crystal; space group; system; functional; remark; net spin moment [μB/atom]
Ag3HfF9; Cc; -; r2SCAN meta-GGA; -; 0.00
Ba4SnO6; R-3c; -; r2SCAN meta-GGA; -; 0.00
Co3RhPd; Cmcm; -; r2SCAN meta-GGA; -; 1.41
perovskite YGaO3; Pnma; -; r2SCAN meta-GGA; -; 0.00
BaCrF6; R-3m; AFM, alternating (10-11) planes; DFT-LDA; -; 0.00
Fe7Co; R-3m; -; r2SCAN meta-GGA; -; 2.53
Sr5Pb4; Pnma; -; r2SCAN meta-GGA; -; 0.10
NbBO4; I41/amd; -; HSE06 hybrid DFT; -; 0.00
Rb4CuGe2O7; P-1; -; r2SCAN+U; -; 0.00
Rb2PtCd; Cmcm; -; r2SCAN meta-GGA; -; 0.00
CuGaSnS4; Imma; -; r2SCAN+rVV10; -; 0.00
Cs2WO(O2)F4; Cmc21; -; r2SCAN+rVV10; -; 0.00
ScWN3; R-3; -; r2SCAN meta-GGA; -; 0.00
Ag3VF7; Cm; with the lattice vectors of Ag3MnF7; HSE06 hybrid DFT; -; 0.09
BaSrTiF6; P21/c; -; r2SCAN+U; the magnetic order is undecided; 0.22
manganese(II) tantalate; C2/m; -; HSE06 hybrid DFT; -; 0.56
Zn3BeSe4; P-43m; -; r2SCAN+rVV10; -; 0.00
TaWC2; R-3m; -; r2SCAN meta-GGA; -; 0.00
HfCrIr6; P4/mmm; with the lattice vectors of HfCrPt6; WC; -; 0.07
CaGe4O9; C2; -; r2SCAN meta-GGA; -; 0.00
RbLiFeSe2; I-4m2; -; r2SCAN meta-GGA; -; 0.00
Ba2LaRuO6; P-1; -; WC; not the ground state; 0.30
BiMgPuO6; P-31c; -; r2SCAN meta-GGA; -; 0.00
Mn2C; Pnnm; -; r2SCAN meta-GGA; -; 1.77
GeVO4; P-421m; -; r2SCAN+U; -; 0.00
FeCoAl; I4mm; -; HSE06 hybrid DFT; -; 1.42
MnIrPtAu; Pmmm; -; LDA (VWN); -; 0.00
NiFe3O6; Cmmm; -; r2SCAN meta-GGA; "not the ground state; doubtful"; 0.80
pentascandium octachloride; C2/m; -; r2SCAN+rVV10; -; 0.00
GeNbTe6; Pm; -; r2SCAN meta-GGA; -; 0.00
NiSb3O6; Pbam; -; r2SCAN+U+rVV10; -; 0.00
dysprosium orthoarsenate; I41/amd; -; SOGGA; -; 0.83